C11H13CuN5O4 (No. 2) by r²SCAN+rVV10 -> energy of formation -0.3 eV per atom
tetragonal BaSrTi2O6(110) [perovskite (100)] covered by hexagonal Tb(10-10) by r²SCAN+rVV10 -> shortest distance across 2.36 Å, interface dipole -0.63 eV
Mg5Bi (No. 155), (10-10) surface, 9.6 Å thick film by HSE03 (remark: doubtful: it includes the strain energy of another functional's geometry) -> surface energy 0.6 J/m²
Ni7Al3 (No. 12) by r2SCAN -> states at the Fermi level 0.56 per eV per atom
MgAuZn (No. 74) by r2SCAN -> energy of formation -0.4 eV per atom
Fe2Ni9As (P4/mmm), at 7.5 GPa by LDA -> net moment 0.8 μB per atom
C-type yttrium(III) oxide, yttrium–oxygen divacancy by HSE06 (remark: shallow levels aren't counted) -> lowest stable charge -3 e
CaMgSi (Pnma) by r2SCAN -> shear modulus 44 GPa, Young's modulus 104 GPa